DFT results

MACE-MPA-0 (machine-learned potential) run on AgGa2PSe2 (space group I-4m2), +1% biaxial strain in the (001) plane, other dimensions held finished: strain energy = 1.749 meV atom⁻¹, average in-plane normal stress (+ tensile, − compressive) = 1.140 GPa